Simulation summary

| formula | space group | system | theory | remark | result |
|---|---|---|---|---|---|
| Cu1 In3 Zr2 | Cm | - | r2SCAN | - | position of the reflectivity dip 500 nm; reflectivity at the dip 45 % |
| Ag1 Ba2 F2 Li1 Te2 | P-4m2 | - | PBEsol | - | elastic stiffness c13 35.32 GPa; elastic stiffness c33 49.00 GPa; elastic stiffness c44 29.27 GPa; Poisson's ratio (Voigt–Reuss–Hill average) 0.284; longitudinal wave velocity of the polycrystalline aggregate 3.544 km/s; polycrystalline transverse sound velocity 1.948 km/s |
| Al2 Ca1 Ni3 | P6/mmm | at 2 gigapascals | HSE06 | - | cell volume per atom 14.7 Å³/atom |
| Co10 Cu1 Pd1 | Cm | - | EAM (force field) | - | bulk elastic modulus 178 GPa |
| Cs2 Se1 Te2 Ti1 | P-1 | - | r²SCAN+rVV10 | - | average electron effective mass 48.00 mₑ |
| GaAlNP | Cc | - | HSE06 | - | computed energy band gap 2.48 eV |
| Ir(111) on Sn-ended CaSnO3(010) (orthorhombic perovskite structure) | - | - | r²SCAN+rVV10 | this method failed a lab check: a work of adhesion's change between two substrates | W_sep 2.24 J/m2; min(W_sep, 2γ_metal) 2.24 J/m2; contact angle θ 103 ° |
| B4 Nb1 Zr2 | Immm | - | PBEsol | - | cell volume per atom 11.3 Å³/atom |
| Ca2Mg3Al | R-3m | - | r2SCAN | metallic, and in good metals electrons carry most of the heat | electronic thermal conductivity κe at 300 K estimated using the Wiedemann-Franz law 49 W/(m·K); K/μ 1.41; longitudinal sound velocity 6.13 km/s; transverse elastic wave velocity vt 3.70 km/s; mean sound velocity vm 4.09 km/s; T_Debye 410 K; minimum lattice thermal conductivity 0.85 W/(m·K) |
| La1 Mg3 Sb3 | R-3 | for T = 300 K | r²SCAN+rVV10 | - | median free path ℓ of the phonons that carry heat 75 nm; median group speed of heat-conducting phonon modes 2.2 km/s; κ-weighted median phonon relaxation time 35 ps |
| O2 Se1 | Ama2 | - | PBEsol | - | static relative permittivity 10.7 |
| MgV2Se4 | Fd-3m | - | PBEsol+DMFT | - | maximum PM-phase persistent d-shell moment 2.116 μB; largest instantaneous d-electron local moment 2.422 μB |
| SrNiAu2 | R3m | - | PBEsol | - | lowest zone-center optical phonon frequency (negative if imaginary) 62.18 1/cm |
| Cu1 H1 O5 Se1 Tl1 | P21/m | - | HSE06 | - | computed smallest direct band-gap energy Eg,dir 4.06 eV; computed electronic band gap Eg with SOC included 3.83 eV |
| Cl2 F1 P1 | Pnma | - | r²SCAN+rVV10 | - | enthalpy of formation -1.39 eV atom⁻¹ |
| Li2W2O7 | P-1 | interstitial O, in the growth that favours it most | r²SCAN with HSE06 band edges | - | formation energy ΔEf with the Fermi level at the center of the bandgap 2.19 eV |
| NaCl-type CdS | - | - | HSE06 with spin–orbit coupling | - | undoped Seebeck coefficient at 900 K in the density-of-states scattering model -659 uV/K |
| Se2 Sn1 Ta1 | P-6m2 | - | r2SCAN | - | enthalpy of formation -0.68 eV atom⁻¹ |
| Au3 Bi1 O6 | C2/m | for T = 600 K | r2SCAN | - | median group velocity of heat-carrying phonons along the direction of lowest thermal conductivity 1.1 km/s; median lifetime of the phonons responsible for heat conduction along the hardest heat-flow direction 2.5 ps |
| Ba2 Cu1 Pd2 | C2/c | - | r2SCAN | - | reflectivity at 450 nm 43 %; reflectivity at 550 nm 43 %; reflectivity at 633 nm 46 %; reflectivity at 650 nm 46 % |
| Fd-3m C(100) on P21/c Ba2TiO4(10-1) | - | - | r²SCAN+rVV10 | - | shortest nearest-neighbor distance across the interface 1.24 angstrom |
| rock-salt ScAs | Fm-3m | - | HSE06 with spin–orbit coupling | - | thermopower S (undoped, T = 300 K) -5 uV/K; thermopower S (undoped, T = 600 K) -10 uV/K; thermopower S (undoped, T = 900 K) -15 uV/K |
| La3Ga2 | I4/mmm | - | r²SCAN+SOC | - | cell volume per atom 28.4 Å³/atom |
| cubic Laves phase PrPt2(111) deposited on hexagonal WC(10-10) | - | - | r²SCAN+rVV10 | - | W_sep 3.44 J/m2; shortest nearest-neighbor distance across the interface 2.05 angstrom; ΔΦ (PrPt2 relative to WC) -1.89 eV |
| Ga1 Se4 Ta4 Te4 | F-43m | - | r²SCAN+rVV10 | - | atomization energy per atom 5.09 eV atom⁻¹; formation energy per atom including spin-orbit coupling -0.681 eV atom⁻¹ |
| Gd1 I5 La3 Ru1 | P1 | - | r2SCAN | - | density 5.60 g/cc; energy above the lowest-energy combination of other phases 32 meV/atom; atomization energy per atom 4.18 eV atom⁻¹ |
| Li2MgTiO4 | I-4m2 | (101) surface | r²SCAN+rVV10 | - | γ_surf 1.13 J/m2 |
| Co1 Ti2 | I4/mcm | - | PET-OMat-S (machine-learned potential) | doubtful: the cell is unstable against strain in DFT | elastic stiffness c11 153.6 GPa; elastic stiffness c12 161.7 GPa; elastic stiffness c13 99.45 GPa; elastic stiffness c33 167.7 GPa; elastic stiffness c44 18.41 GPa |
| Co1 Cr2 Se6 Ti1 | R3 | - | PBEsol | - | enthalpy of formation -0.58 eV atom⁻¹ |
| In3 Nb12 Si1 | Pmmm | - | r2SCAN | - | avg. Bader vol. (Nb) 17.5 Å³; avg. Bader vol. (In) 20.7 Å³; avg. Bader vol. (Si) 18.9 Å³ |
| Cr1 Ir1 Nb1 Ti1 | F-43m | - | r2SCAN | - | avg. Bader vol. (Ti) 9.4 Å³; avg. Bader vol. (Nb) 13.5 Å³; avg. Bader vol. (Cr) 13.4 Å³; avg. Bader vol. (Ir) 23.1 Å³ |
| Mo1 O8 V2 | Cmm2 | uniaxially strained by -2.25% along [010] | r2SCAN | - | lowest zone-center optical phonon frequency (negative if imaginary) -185.9 1/cm; mean high-frequency relative permittivity 5.432; static refractive index n(0) averaged over directions 2.331 |